| formula | space group | functional | result |
|---|---|---|---|
| Y3IrAu2In3 | P-62m | r2SCAN | absorptive part of the interband relative permittivity at 3 eV 11; absorptive part of the interband relative permittivity at 5 eV 7.6 |
| C10H8AgClN2 | C2/c | HSE06 | calculated band gap 2.68 eV |